DFT results

crystal & symmetry & method & result \\
\hline
ZrSn2S6 & C2/m & HSE06+D3(BJ) & electron effective mass 0.65 m_e \\
Sr2Au3Zn4Ga & P-4m2 & r2SCAN meta-GGA & absorption of a small sphere in water (400 to 700 nm) 20 μm²/μm³; absorption of a small sphere in water (700 to 1350 nm) 3.9 μm²/μm³ \\